Calculated properties

With DFT (r2SCAN), we obtain for orthorhombic Ti3Ta [Imm2] an elastic constant (C11) of 238 GPa, an elastic constant (C12) of 82.7 GPa, an elastic constant (C13) of 106 GPa, an elastic constant (C22) of 207 GPa, an elastic constant (C23) of 77.6 GPa and an elastic constant (C33) of 180 GPa. Calculations on tetragonal CaAg2TiS4 [I-42m] with DFT (r2SCAN) yield an elastic constant (C11) of 75.2 GPa, an elastic constant (C12) of 56.9 GPa, an elastic constant (C13) of 48.2 GPa, an elastic constant (C33) of 48.1 GPa, an elastic constant (C44) of 12.4 GPa and an elastic constant (C66) of 6.6 GPa. With DFT (r2SCAN), we obtain for trigonal Ta3NbGa2C2 [P3m1] an elastic constant (C11) of 342 GPa, an elastic constant (C12) of 109 GPa, an elastic constant (C13) of 155 GPa, an elastic constant (C33) of 321 GPa, an elastic constant (C44) of 152 GPa and an elastic constant (C14) of -0.5 GPa. With DFT (r2SCAN), we obtain for tetragonal Mg3Cu2Zn [P4/mmm] an elastic constant (C11) of 90.5 GPa, an elastic constant (C12) of 59.4 GPa, an elastic constant (C13) of 61.5 GPa, an elastic constant (C33) of 82.3 GPa, an elastic constant (C44) of 68.4 GPa and an elastic constant (C66) of 66.9 GPa. With DFT (r2SCAN), we obtain for hexagonal CeCuSn [P6_3mc] an elastic constant (C11) of 146 GPa, an elastic constant (C12) of 47.9 GPa, an elastic constant (C13) of 49.1 GPa, an elastic constant (C33) of 69.1 GPa and an elastic constant (C44) of 57.9 GPa. With DFT (r2SCAN), we obtain for Ti2PdZn5 [I4/mmm] an elastic constant (C11) of 166 GPa, an elastic constant (C12) of 95.4 GPa, an elastic constant (C13) of 102 GPa, an elastic constant (C33) of 167 GPa, an elastic constant (C44) of 94.1 GPa and an elastic constant (C66) of 67.3 GPa. Calculations on YPSe3S [P-1] with r2SCAN+rVV10 yield an elastic constant (C24) of -1.4 GPa, an elastic constant (C25) of 0.9 GPa, an elastic constant (C26) of -2.6 GPa, an elastic constant (C34) of 3.6 GPa, an elastic constant (C35) of 0.1 GPa and an elastic constant (C36) of 0.3 GPa. Calculations on monoclinic LaCrSbO6 [Cc] with r2SCAN+U and HSE06 yield an elastic constant (C46) of 25.5 GPa. With DFT (r2SCAN), we obtain for Er3CuSiS7 [P63] an elastic constant (C11) of 140 GPa, an elastic constant (C12) of 45.0 GPa, an elastic constant (C13) of 58.2 GPa, an elastic constant (C33) of 81.7 GPa and an elastic constant (C44) of 42.1 GPa. Calculations on tetragonal NbCo3Al2 [P4/mmm] with DFT (r2SCAN) yield an elastic constant (C11) of 260 GPa, an elastic constant (C12) of 79.4 GPa, an elastic constant (C13) of 125 GPa, an elastic constant (C33) of 281 GPa, an elastic constant (C44) of 143 GPa and an elastic constant (C66) of 117 GPa. With r2SCAN+U, we obtain for MgMn2O4 [Cc] an elastic constant (C44) of 49.7 GPa, an elastic constant (C55) of 58.1 GPa, an elastic constant (C66) of 75.9 GPa, an elastic constant (C15) of 20.7 GPa, an elastic constant (C25) of -25.9 GPa and an elastic constant (C35) of 1.4 GPa. With DFT (r2SCAN), we obtain for CaScAlSiO6 [C2] an elastic constant (C46) of 4.2 GPa.